Calculated properties

r2SCAN+rVV10 predicts that BaSc₂Bi₂S [P4/mmm, no. 123] has an interband ε2 (0.5 eV) of 44, an interband ε2 (0.75 eV) of 14, an interband ε2 (1 eV) of 10, an interband ε2 (1.25 eV) of 9.2, an interband ε2 (1.5 eV) of 7.8 and an interband ε2 (2 eV) of 11.